Calculated properties

## Mo5WH6 (space group P-62m)
PBEsol results
cell volume (12 atoms): 103.2 Å³
volume per atom: 8.600 Å³

## LaYAgZn (space group F-43m)
PBEsol results
cell volume: 389.8 Å³
number of atoms in the cell: 16